First-principles data

crystal; symmetry; case; lab value; method; remark; result
monoclinic praseodymium tungsten oxide Pr2W2O9; P21/c; V_{O} (q = 0); -; HSE06; 4f moments left out; change of the net moment by a vacancy 0.00 μB
tetragonal Hf-Fe compound Hf4Fe; I4/m; -; -; PBEsol; -; lowest optical phonon at the zone centre (negative if imaginary) 39.39 cm⁻¹
Ca2Sn; Pnma; C on Sn's site, in the growth that favours it most; -; r2SCAN with HSE06 band edges; -; "formation energy with Fermi level at valence band top (charge +1) 2.73 eV; formation energy with Fermi level at valence band top (charge 0) 2.02 eV"
α-silicon nitride; -; Al_{i}; -; r2SCAN with HSE06 band edges; -; "transition level above valence band (-2/-3) 5.39 eV; transition level below conduction band (-2/-3) 0.75 eV"
tetragonal magnesium mercury cadmium selenide Mg2HgCdSe4; I-42m; In_{Cd}, Δμ at the growth limit of lowest defect ΔHf; -; r2SCAN+rVV10 with HSE06 band edges; -; "formation energy with Fermi level at valence band top (charge +1) -1.25 eV; formation energy with Fermi level at valence band top (charge 0) 0.71 eV"
Y2CoAl3; P63/mmc; -; -; r²SCAN; -; "plasma frequency 2.32 eV; rms Fermi velocity 2.73 ×10⁵ m/s; resistivity times mean free path 27.4 ×10⁻¹⁶ Ω m²; lowest plasma frequency 1.83 eV; highest plasma frequency 2.53 eV; resistivity times mean free path along best axis 23.7 ×10⁻¹⁶ Ω m²"
Y6ZnS5; C2/m; -; -; r²SCAN; -; "width of hyperbolic range 0.00 eV; mean interband ε2 from 800 to 2500 nm 23"
monoclinic rubidium thallium iron chloride RbTlFe2Cl8; C2/m; -; -; r2SCAN+U+rVV10; -; "field gradient Vzz (Rb) -4.42 ×10²¹ V/m²; field gradient's asymmetry (Rb) 0.54; quadrupole coupling size (Rb) 14.3 MHz; highest NQR line (Rb) 7.48 MHz; field gradient Vzz (Tl) -10.1 ×10²¹ V/m²; field gradient's asymmetry (Tl) 0.46"
monoclinic Ac(NO3)(OH)2; P21; -; -; r2SCAN+rVV10 shifted to the HSE06 gap; -; "refractive index at long wavelengths 1.74; electronic permittivity 3.02; refractive index at 589 nm 1.76; birefringence at long wavelengths 0.140; birefringence at 589 nm 0.150; Abbe number 47"
Ti3Mo2Ru5; P4/mmm; -; -; MACE-MPA-0 (machine-learned potential); without LO-TO splitting; highest zone-center phonon frequency 331 cm⁻¹
monoclinic Cu2Al2Te3Se; C2; F_{Te}, at (0, 0.74, 0) on Wyckoff site 2a, growth optimized to form this defect; -; r2SCAN+rVV10 with HSE06 band edges; -; "formation energy with Fermi level at valence band top (charge +1) 1.67 eV; formation energy with Fermi level at valence band top (charge 0) 3.10 eV; formation energy with Fermi level at valence band top (charge -1) 3.99 eV"
tetragonal rubidium cadmium tin telluride Rb2CdSnTe4; I-42m; -; -; M11; -; computed band gap 5.52 eV
triclinic Ru-Al-In compound Ru4Al3In9; P1; -; -; HSE06; -; computed band gap 0.22 eV
monoclinic YBSe3; P21/c; -; -; r²SCAN; -; "energy above hull 80 meV/atom; cohesive energy 4.70 eV/atom; density 4.99 g/cm³"
orthorhombic rubidium hexafluorouranate(IV) (Rb2UF6); Cmcm; -; -; HSE06; -; sizes of the largest moments within atomic spheres (U) 1.67 μB
rhombohedral Ga2TeS; R3m; -; -; r2SCAN+D3(BJ); -; mean electron effective mass 0.20 electron masses
tetragonal Cu-Zn-Ga compound Cu5Zn4Ga; P4/mmm; -; -; r²SCAN; -; "colour CIELAB (L*) 81; colour CIELAB (a*) 3; colour CIELAB (b*) 1; colour CIELAB (C*) 3"
tetragonal tungsten molybdenum silicide W2MoSi; P42/mmc; -; -; PBEsol; -; "lowest optical phonon at the zone centre (negative if imaginary) 111.9 cm⁻¹; resistivity from phonons at 300 K (in the basal plane) 13.71 μΩ cm; resistivity from phonons at 300 K (along c) 13.51 μΩ cm; electron-phonon coupling constant λ 0.438; electrons' mean free path at 300 K 7.375 nm"
cubic Nb-Co-Ir-Ga compound NbCoIrGa; F-43m; -; -; r²SCAN; -; mean spins with what they induce (Co) 2 μB
hexagonal radium rhenium hydride RaReH9; P63/mmc; -; -; HSE06; -; "computed least direct gap 5.31 eV; computed band gap with spin-orbit coupling 5.03 eV; computed least direct gap with spin-orbit coupling 5.03 eV"
monoclinic calcium peroxide (CaO2); C2/c; V_{Ca}; -; r2SCAN with HSE06 band edges; further charges may be stable; "unpaired electrons (charge +1) 3; unpaired electrons (charge 0) 2; unpaired electrons (charge -1) 1; unpaired electrons (charge -2) 0.00"
PtHfO4; Pmn21; -; -; r²SCAN; -; "lattice thermal conductivity in its best direction at 300 K by the Boltzmann equation in r2SCAN 39.30 W/(m K); ratio of the lattice thermal conductivity to the linear expansion at 300 K in r2SCAN 7.31 MW/m"
monoclinic cesium beryllium fluoride Cs2Be2F7; C2/m; -; -; HSE06; -; computed band gap 0.00 eV
tetragonal Au-Zr-Sn compound Au2ZrSn; I4/mmm; -; -; r²SCAN; -; "colour CIELAB (L*) 83; colour CIELAB (a*) -2; colour CIELAB (b*) 3; colour CIELAB (C*) 3"
tetragonal SrPt2GeAl; I-4m2; -; -; MACE-MPA-0 (machine-learned potential); -; volume 20.3 Å³ per atom
tetragonal lanthanum cobalt indium telluride LaCoIn2Te; P4/mmm; -; -; r2SCAN+rVV10; -; "nearest neighbours (Co–In) 2.48 Å; nearest neighbours (La–Co) 2.55 Å; nearest neighbours (La–Te) 3.51 Å"
gadolinite-(Y) (Y2Be2FeSi2O10); -; -; -; r2SCAN+U; -; "elastic constant (C44) 94.7 GPa; elastic constant (C55) 93.5 GPa; elastic constant (C66) 81.2 GPa; elastic constant (C15) 13.7 GPa; elastic constant (C25) 9.1 GPa; elastic constant (C35) 14.7 GPa"
Ba3Cr2O8; R-3m; -; -; B3LYP; -; spin moment of Cr 0.74 μB
Ni3Si; I4/mmm; -; -; r²SCAN; -; "colour CIELAB (L*) 82; colour CIELAB (a*) 1; colour CIELAB (b*) 5; colour CIELAB (C*) 5"
orthorhombic Hf-Ni-Cu compound Hf3NiCu2; Cmmm; -; -; r²SCAN; -; "mean Bader basin volume (Hf) 14.9 Å³; mean Bader basin volume (Ni) 18.4 Å³; mean Bader basin volume (Cu) 17.5 Å³"
monoclinic Zn2Ge2P3Sb; C2; -; -; r2SCAN+SOC; -; computed smallest direct gap 0.944 eV
claudetite (As2O3); P21/c; -; formation enthalpy -654.8 kJ/mol, or -1.357 eV/atom (monoclinic (claudetite), 298 K); PBE; -; formation energy -1.19 eV per atom